DFT results

Calculations on SrCl2(111) grown on rhombohedral Ga2O3(0001) with r2SCAN+rVV10 with HSE06 band edges yield a VBO (film relative to the substrate) of 1.19 eV and a CBO (film relative to the substrate) of 3.20 eV.
Calculations on P4/ncc Sr3SiO5(110) on Cmc21 Zn2PN3(100) with r2SCAN+rVV10 with HSE06 band edges yield a VBO (film relative to the substrate) of -0.83 eV and a CBO (film relative to the substrate) of 0.57 eV.
With r2SCAN+rVV10 with dielectric-dependent hybrid r2SCAN band edges, we obtain for Si(110) grown on BeTe(110) a VBO (film relative to the substrate) of 0.42 eV.
Calculations on CdSiAs2(110) grown on AgInS2(110) with r2SCAN+rVV10 with dielectric-dependent hybrid r2SCAN band edges (remark: not checked against measurements) yield a VBO (film relative to the substrate) of 0.84 eV and a CBO (film relative to the substrate) of 0.62 eV.
Calculations on Y2GeO5(10-1) grown on SrNiF6(10-10) with r2SCAN+rVV10 with HSE06 band edges yield a VBO (film relative to the substrate) of 2.46 eV and a CBO (film relative to the substrate) of 4.49 eV.
Calculations on R-3m MgB9N(10-11) on P63/mmc MoSe2(0001), fit 2 with r2SCAN+rVV10 with HSE06 band edges yield a VBO (film relative to the substrate) of 0.00986 eV and a CBO (film relative to the substrate) of 0.962 eV.
Calculations on NiO(100) grown on MnO2(100) with r2SCAN+rVV10 with HSE06 band edges yield a VBO (film relative to the substrate) of -0.02 eV and a CBO (film relative to the substrate) of 2.83 eV.
Calculations on LiAlGe(110) grown on Ba4Ta2O9(10-10) with r2SCAN+rVV10 with HSE06 band edges yield a VBO (film relative to the substrate) of 3.38 eV and a CBO (film relative to the substrate) of -1.89 eV.
With r2SCAN+rVV10 with HSE06 band edges, we obtain for GaF3(01-12) grown on SrO2(001) a VBO (film relative to the substrate) of -6.78 eV and a CBO (film relative to the substrate) of -3.72 eV.
Calculations on Fm-3m MgO(100) on R-3m KTbS2(10-14) with r2SCAN+rVV10 with HSE06 band edges (remark: 4f levels left out) yield a VBO (film relative to the substrate) of -0.612 eV and a CBO (film relative to the substrate) of 2.94 eV.
Calculations on InSb(110) grown on CeO2(110) with r2SCAN+rVV10 with HSE06 band edges yield a VBO (film relative to the substrate) of 2.01 eV and a CBO (film relative to the substrate) of -1.38 eV.
Calculations on Fm-3m YN(100) on P4/mbm RbAlF4(001) with r2SCAN+rVV10 with HSE06 band edges yield a VBO (film relative to the substrate) of 4.02 eV and a CBO (film relative to the substrate) of -4.58 eV.